Calculated properties

When NbPd$_{6}$Bi [No. 123] is calculated with DFT (r2SCAN), the density of states at the Fermi energy including spin-orbit interaction is 0.55 per eV per atom.